Calculated properties

r2SCAN+rVV10 gives the (211) surface of Sr2GaGeO6 [Fm-3m] a surface energy γ of 1.20 J m-2.